Calculated properties

crystal, symmetry, method, result
Ca2SOCl2, C2, r2SCAN+D3(BJ), unit cell volume 267.7 Å³; number of atoms in the cell 12
NbB, Pnma, r2SCAN, conventional cell volume (Z = 4) 91.52 Å³; volume per atom 11.44 Å³